Ca3PtCu3 (space group C2/m) by r²SCAN => number of electrons in occupied 5d states per Pt atom 9.5, occupied Pt 5d band center relative to the Fermi level -3.06 eV, number of electrons in occupied 3d states per Cu atom 9.8, occupied Cu 3d band center relative to the Fermi level -2.90 eV
AgBi2SnSe4 (space group P2/m) by r²SCAN+rVV10 => number of electrons in occupied 4d states per Ag atom 9.9, occupied Ag 4d band center relative to the Fermi level -4.53 eV, number of electrons in occupied 6s states per Bi atom 2.0, occupied Bi 6s band center relative to the Fermi level -11.51 eV, number of electrons in occupied 6p states per Bi atom 2.5, number of electrons in occupied 5s states per Sn atom 1.8
CdSrGe (space group #62) by r²SCAN => number of electrons in occupied 4d states per Cd atom 10, occupied Cd 4d band center relative to the Fermi level -9.52 eV, number of electrons in occupied 4s states per Ge atom 1.7, occupied Ge 4s band center relative to the Fermi level -8.48 eV, number of electrons in occupied 4p states per Ge atom 4.2, occupied Ge 4p band center relative to the Fermi level -2.25 eV
α-dicalcium diphosphate by r²SCAN => number of electrons in occupied 3p states per P atom 1.1, P 3p-band center vs. VBM (occupied states) -4.89 eV, number of electrons in occupied 2p states per O atom 5.1, O 2p-band center vs. VBM (occupied states) -2.47 eV
Ba3CrTi2O9 (space group C2/m) by r²SCAN+U => number of electrons in occupied 2p states per O atom 5.1, O 2p-band center vs. VBM (occupied states) -2.26 eV
CsTcBr6 (space group C2/m) by r²SCAN+rVV10 => number of electrons in occupied 5p states per Cs atom 6.0, occupied Cs 5p band center relative to the Fermi level -6.86 eV, number of electrons in occupied 4d states per Tc atom 5.3, occupied Tc 4d band center relative to the Fermi level -2.93 eV, number of electrons in occupied 4p states per Br atom 5.3, occupied Br 4p band center relative to the Fermi level -1.79 eV
Co2LuGe2 (space group #139) by r²SCAN => number of electrons in occupied 5d states per Lu atom 2.3, occupied Lu 5d band center relative to the Fermi level -3.36 eV, number of electrons in occupied 4f states per Lu atom 14, occupied Lu 4f band center relative to the Fermi level -5.19 eV, number of electrons in occupied 3d states per Co atom 8.0, occupied Co 3d band center relative to the Fermi level -2.10 eV
NaHI2O6 (space group #15) by r²SCAN => number of electrons in occupied 1s states per H atom 0.4, H 1s-band center vs. VBM (occupied states) -7.22 eV, number of electrons in occupied 5p states per I atom 2.3, I 5p-band center vs. VBM (occupied states) -4.88 eV, number of electrons in occupied 2p states per O atom 4.9, O 2p-band center vs. VBM (occupied states) -2.22 eV
Al3InPd4La2 (space group #115) by r²SCAN => number of electrons in occupied 5s states per In atom 1.1, occupied In 5s band center relative to the Fermi level -5.86 eV, number of electrons in occupied 5p states per In atom 2.1, occupied In 5p band center relative to the Fermi level -2.71 eV, number of electrons in occupied 3p states per Al atom 2.0, occupied Al 3p band center relative to the Fermi level -2.60 eV
CoSi2 (space group Cmce) by r²SCAN => number of electrons in occupied 3d states per Co atom 8.1, occupied Co 3d band center relative to the Fermi level -2.30 eV, number of electrons in occupied 3p states per Si atom 2.8, occupied Si 3p band center relative to the Fermi level -4.64 eV
In2Sc6ON (space group #225) by r²SCAN => number of electrons in occupied 3d states per Sc atom 1.8, occupied Sc 3d band center relative to the Fermi level -2.24 eV, number of electrons in occupied 5s states per In atom 1.2, occupied In 5s band center relative to the Fermi level -6.52 eV, number of electrons in occupied 5p states per In atom 2.9, occupied In 5p band center relative to the Fermi level -2.29 eV
AuCu3Pd12 (space group #123) by r²SCAN => number of electrons in occupied 4d states per Pd atom 9.3, occupied Pd 4d band center relative to the Fermi level -2.57 eV, number of electrons in occupied 3d states per Cu atom 9.8, occupied Cu 3d band center relative to the Fermi level -2.00 eV, number of electrons in occupied 5d states per Au atom 9.7, occupied Au 5d band center relative to the Fermi level -4.10 eV
Na2K4SbAs (space group #187) by r²SCAN+rVV10 => number of electrons in occupied 3p states per K atom 6.0, K 3p-band center vs. VBM (occupied states) -14.75 eV, number of electrons in occupied 5s states per Sb atom 1.7, Sb 5s-band center vs. VBM (occupied states) -7.51 eV, number of electrons in occupied 5p states per Sb atom 4.8, Sb 5p-band center vs. VBM (occupied states) -0.60 eV
Cu2TlK3F9 (space group #5) by r²SCAN+U => number of electrons in occupied 3d states per Cu atom 9.1, Cu 3d-band center vs. VBM (occupied states) -3.96 eV, number of electrons in occupied 2p states per F atom 5.7, F 2p-band center vs. VBM (occupied states) -4.05 eV
RhTa4Si (space group #124) by r²SCAN => number of electrons in occupied 5d states per Ta atom 4.0, occupied Ta 5d band center relative to the Fermi level -2.34 eV, number of electrons in occupied 4d states per Rh atom 8.1, occupied Rh 4d band center relative to the Fermi level -3.66 eV, number of electrons in occupied 3p states per Si atom 3.0, occupied Si 3p band center relative to the Fermi level -4.31 eV
Fe7MnCaSr7O24 (space group #160) by r²SCAN+U => number of electrons in occupied 3d states per Mn atom 4.8, occupied Mn 3d band center relative to the Fermi level -3.96 eV, number of electrons in occupied 3d states per Fe atom 5.6, occupied Fe 3d band center relative to the Fermi level -6.01 eV, number of electrons in occupied 2p states per O atom 5.1, occupied O 2p band center relative to the Fermi level -2.57 eV
Mg5In2Ga (space group I4/mmm) by r²SCAN => number of electrons in occupied 5s states per In atom 1.4, occupied In 5s band center relative to the Fermi level -5.51 eV, number of electrons in occupied 5p states per In atom 2.8, occupied In 5p band center relative to the Fermi level -3.12 eV, number of electrons in occupied 4s states per Ga atom 1.7, occupied Ga 4s band center relative to the Fermi level -6.14 eV
CuPtLa3 (space group #12) by r²SCAN => number of electrons in occupied 3d states per Cu atom 9.7, occupied Cu 3d band center relative to the Fermi level -3.24 eV
Ni9MgSb2 (space group #123) by r²SCAN => number of electrons in occupied 3d states per Ni atom 8.9, occupied Ni 3d band center relative to the Fermi level -2.02 eV, number of electrons in occupied 5s states per Sb atom 1.6, occupied Sb 5s band center relative to the Fermi level -11.00 eV, number of electrons in occupied 5p states per Sb atom 3.5, occupied Sb 5p band center relative to the Fermi level -5.51 eV
AuTaTi (space group #129) by r²SCAN => number of electrons in occupied 3d states per Ti atom 2.9, occupied Ti 3d band center relative to the Fermi level -1.66 eV, number of electrons in occupied 5d states per Ta atom 4.1, occupied Ta 5d band center relative to the Fermi level -1.70 eV, number of electrons in occupied 5d states per Au atom 9.6, occupied Au 5d band center relative to the Fermi level -5.17 eV
Pt2Ba2Sb (space group #15) by r²SCAN+rVV10 => number of electrons in occupied 5p states per Sb atom 4.1, occupied Sb 5p band center relative to the Fermi level -2.95 eV
Rb3VO3S (space group P21/m) by r²SCAN => number of electrons in occupied 3p states per S atom 5.1, S 3p-band center vs. VBM (occupied states) -0.70 eV
FeSr2O3I (space group #129) by r²SCAN+U+rVV10 => number of electrons in occupied 3d states per Fe atom 5.7, Fe 3d-band center vs. VBM (occupied states) -5.53 eV, number of electrons in occupied 2p states per O atom 5.3, O 2p-band center vs. VBM (occupied states) -2.37 eV, number of electrons in occupied 5p states per I atom 5.6, I 5p-band center vs. VBM (occupied states) -1.34 eV
ordered Sr0.5Ca0.5Sn3 (space group #166) by r²SCAN => number of electrons in occupied 5s states per Sn atom 1.7, occupied Sn 5s band center relative to the Fermi level -6.81 eV, number of electrons in occupied 5p states per Sn atom 2.7, occupied Sn 5p band center relative to the Fermi level -2.70 eV
RbPb2LaCl8 (space group Pmmm) by r²SCAN+rVV10 => number of electrons in occupied 4f states per La atom 0.2, La 4f-band center vs. VBM (occupied states) -1.16 eV, number of electrons in occupied 3p states per Cl atom 5.5, Cl 3p-band center vs. VBM (occupied states) -1.45 eV
barium pyroselenite (space group #15) by r²SCAN+rVV10 => number of electrons in occupied 5p states per Ba atom 6.0, Ba 5p-band center vs. VBM (occupied states) -10.59 eV, number of electrons in occupied 4p states per Se atom 2.1, Se 4p-band center vs. VBM (occupied states) -4.79 eV, number of electrons in occupied 2p states per O atom 4.9, O 2p-band center vs. VBM (occupied states) -2.56 eV
AgY6S5 (space group #12) by r²SCAN => number of electrons in occupied 4d states per Ag atom 9.7, occupied Ag 4d band center relative to the Fermi level -5.83 eV, number of electrons in occupied 4d states per Y atom 2.2, number of electrons in occupied 3p states per S atom 4.6, occupied S 3p band center relative to the Fermi level -5.31 eV
Ta3LaBa4O12 (space group #229) by r²SCAN => number of electrons in occupied 5p states per Ba atom 5.9, occupied Ba 5p band center relative to the Fermi level -14.84 eV, number of electrons in occupied 5d states per La atom 1.4, occupied La 5d band center relative to the Fermi level -5.93 eV, number of electrons in occupied 4f states per La atom 0.3, occupied La 4f band center relative to the Fermi level -5.36 eV
Ga5Rh6Ni (space group #71) by r²SCAN => number of electrons in occupied 4p states per Ga atom 2.1, occupied Ga 4p band center relative to the Fermi level -4.61 eV
YKGe2Cl8 (space group #2) by r²SCAN+rVV10 => number of electrons in occupied 3p states per Cl atom 5.4, Cl 3p-band center vs. VBM (occupied states) -2.05 eV
calcium metaborate (space group #173) by r²SCAN => number of electrons in occupied 2p states per B atom 1.1, B 2p-band center vs. VBM (occupied states) -5.61 eV, number of electrons in occupied 2p states per O atom 5.0, O 2p-band center vs. VBM (occupied states) -2.87 eV
Fe2YBC (space group #63) by r²SCAN => number of electrons in occupied 4d states per Y atom 2.1, number of electrons in occupied 3d states per Fe atom 6.6, occupied Fe 3d band center relative to the Fermi level -2.73 eV, number of electrons in occupied 2p states per B atom 2.7, occupied B 2p band center relative to the Fermi level -3.25 eV, number of electrons in occupied 2p states per C atom 3.3